DFT results

Crystal  Symmetry  Method  Result
BaPbZr2O6  Pmm2  MACE-MPA-0 (machine-learned potential)  unit cell volume (Z = 1) 153.5 Å³; volume per atom 15.35 Å³
GeIn2Te4  I-4  r2SCAN+rVV10  unit cell volume (14 atoms) 506.0 Å³
CLiNS  C2/m  r2SCAN+rVV10  unit cell volume 256.3 Å³; number of atoms in the cell 16
VSi  P213  DFT (LDA)  unit cell volume (8 atoms) 101.6 Å³; volume per atom 12.70 Å³
gamma-CsI3Pb  Pnma  DFT-r2SCAN  unit cell volume 931.8 Å³; number of atoms in the cell 20
intermetallic SrCaAu4  Immm  DFT-r2SCAN  unit cell volume 288.2 Å³; number of formula units Z 2; volume per atom 24.02 Å³
La3Au2Pb4  C2/m  DFT-r2SCAN  unit cell volume 536.7 Å³; number of atoms in the cell 18
MoWO6  Cmm2  PBE0  unit cell volume 445.9 Å³; number of formula units Z 4